Within r²SCAN, the V3Ni/Al2O3 interface (remark: a learned potential made the glass) is found to have a vacuum work function of the electrode cleaved from the insulator of 3.98 eV and a rigid work of separation of 2.65 J/m^2.

the largely disordered CdPt/Al2O3 interface, interfacial oxygen 7 nm⁻² was studied in r²SCAN (remark: a learned potential made the glass), where its vacuum work function of the electrode cleaved from the insulator equals 4.650 eV.

Within r²SCAN, Ir on amorphous HfSiO4 (remark: a learned potential made the glass) is found to have a vacuum work function of the electrode cleaved from the insulator of 5.172 eV and a rigid work of separation of 0.923 J/m^2.

Within r²SCAN, Ni3Au on amorphous Al2O3 (remark: a learned potential made the glass) is found to have a vacuum work function of the electrode cleaved from the insulator of 4.71 eV and a rigid work of separation of 0.852 J/m^2.

Within r²SCAN, the Pd/Al2O3 interface (remark: a learned potential made the glass) is found to have a vacuum work function of the electrode cleaved from the insulator of 4.956 eV and a rigid work of separation of 1.016 J/m^2.

the largely disordered LaW/HfO2 interface, interfacial oxygen 4.5 nm⁻² was studied in r²SCAN (remark: a learned potential made the glass), where its vacuum work function of the electrode cleaved from the insulator equals 2.845 eV.

Within r²SCAN, the Ba/Al2O3 interface (remark: a learned potential made the glass) is found to have a vacuum work function of the electrode cleaved from the insulator of 2.33 eV.

Within r²SCAN, the crystalline HfNbN2/ZrO2 interface, interfacial oxygen 7 nm⁻² (remark: a learned potential made the glass) is found to have a vacuum work function of the electrode cleaved from the insulator of 5.812 eV.

Within r²SCAN, crystalline Ti3ZrN4 on amorphous HfO2 with 2 O/nm² between them (remark: a learned potential made the glass) is found to have a vacuum work function of the electrode cleaved from the insulator of 4.490 eV and a rigid work of separation of 3.471 J/m^2.

Within r²SCAN, the crystalline Au3Ta/ZrO2 interface, interfacial oxygen 2 nm⁻² (remark: a learned potential made the glass) is found to have a vacuum work function of the electrode cleaved from the insulator of 5.076 eV and a rigid work of separation of 3.082 J/m^2.

the Ti3Ta/HfO2 interface was studied in r²SCAN (remark: a learned potential made the glass), where its vacuum work function of the electrode cleaved from the insulator equals 3.635 eV and its rigid work of separation equals 3.804 J/m^2.

the Hf3Lu/HfO2 interface was studied in r²SCAN (remark: a learned potential made the glass), where its vacuum work function of the electrode cleaved from the insulator equals 3.29 eV and its rigid work of separation equals 3.54 J/m^2.

the crystalline Sc/Al2O3 interface was studied in r²SCAN (remark: a learned potential made the glass), where its vacuum work function of the electrode cleaved from the insulator equals 3.499 eV and its rigid work of separation equals 4.524 J/m^2.

the crystalline Ru3Pt/ZrO2 interface, interfacial oxygen 7 nm⁻² was studied in r²SCAN (remark: a learned potential made the glass), where its vacuum work function of the electrode cleaved from the insulator equals 6.292 eV and its rigid work of separation equals 1.437 J/m^2.

crystalline TaZrN2 on amorphous ZrO2 was studied in r²SCAN (remark: a learned potential made the glass), where its vacuum work function of the electrode cleaved from the insulator equals 4.167 eV and its rigid work of separation equals 1.154 J/m^2.